Simulation summary

r²SCAN run on K2Os3O5Cl7 in C2/c finished: nearest-neighbour Os–O distance = 1.84 angstrom, nearest-neighbour Os–Cl distance = 2.37 angstrom, nearest-neighbour K–Cl distance = 3.06 angstrom
r²SCAN with HSE06 band edges run on RbOH·H2O in Cmc21, K on Rb's site, in the growth that favours it most finished: ΔH_f (E_F = E_VBM + E_g/2) = 0.04 eV
r²SCAN+rVV10 run on LiC5H3O4N2·H2O in P1 finished: isochoric specific heat capacity (298 K) = 1.11 kJ/(kg K)
PET-MAD-S 1.6 (machine-learned potential) run on Zr6MoW3 in Amm2 finished: mean atomic volume = 19.9 Å3/atom
HSE06 + SOC run on Tl3TaS4 in I-43m, holes finished: Seebeck coefficient (1e+18 cm⁻³ doping, 600 K) = 757 μV/K, Seebeck coefficient (1e+19 cm⁻³ doping, 600 K) = 558 μV/K, Seebeck coefficient (1e+20 cm⁻³ doping, 600 K) = 361 μV/K, Seebeck coefficient (1e+21 cm⁻³ doping, 600 K) = 169 μV/K
r²SCAN run on Y3PtAl3Si2 in P-62m finished: interband contribution to ε_2 at 0.5 eV = 28, interband contribution to ε_2 at 0.75 eV = 11, interband contribution to ε_2 at 1 eV = 11, interband contribution to ε_2 at 1.25 eV = 20, interband contribution to ε_2 at 1.5 eV = 19, interband contribution to ε_2 at 2 eV = 20
r²SCAN+rVV10 run on LiSb2F7 in Pnma finished: 5s-projected electron count per Sb site in the occupied bands = 1.6, antimony 5s band centre (filled states only, valence band top at zero) = -4.93 eV, 5p-projected electron count per Sb site in the occupied bands = 1.2, antimony 5p band centre (filled states only, valence band top at zero) = -3.67 eV, 2p-projected electron count per F site in the occupied bands = 5.6, fluorine 2p band centre (filled states only, valence band top at zero) = -3.29 eV
r²SCAN run on La2Zr2O5S2 in I4/mmm, T/K = 300 finished: phonon thermal conductivity along the a axis = 9.3 W/(m K), LTC along the b-axis = 9.3 W/(m K), lattice thermal conductivity along the c axis = 4.2 W/(m K)
r²SCAN run on YPd5Au2 in Pbam finished: Fermi-level density of states = 0.28 per eV per atom
HSE06+D3 run on C6H7ClO3 in P1 finished: calculated lowest direct band-gap energy E_dir = 6.735 eV
r²SCAN run on beta-PaH3, (100)-oriented surface, terminated by 2 H over Pa finished: WF = 2.93 eV
r²SCAN run on TiFeC in P-62m finished: average Ti Bader charge = 1.53 e, average Fe Bader charge = 0.08 e, average C Bader charge = -1.61 e
r²SCAN run on SrEuAg2S2F2 in P4mm finished: interband contribution to ε_2 at 0.5 eV = 1.6, interband contribution to ε_2 at 0.75 eV = 1.0, interband contribution to ε_2 at 1 eV = 1.5, interband contribution to ε_2 at 1.25 eV = 1.1, interband contribution to ε_2 at 1.5 eV = 0.63, interband contribution to ε_2 at 2 eV = 0.62
r²SCAN run on YPd4In6 in I-42m finished: average QTAIM atomic volume of Y = 18.0 Å3, average QTAIM atomic volume of Pd = 21.4 Å3, average QTAIM atomic volume of In = 22.8 Å3
r²SCAN run on Y7AsS5 in Cmcm finished: average QTAIM atomic volume of Y = 17.2 Å3, average QTAIM atomic volume of As = 35.4 Å3, average QTAIM atomic volume of S = 27.0 Å3
r²SCAN run on CsRbSrS2O8 in R3m finished: min. optical phonon freq. at Γ (imag. as negative) = -49.90 cm^-1, relative permittivity ε_r (electronic contribution, averaged over directions) = 2.530, mean long-wavelength refractive index = 1.591, double refraction (n_e − n_o) = -0.015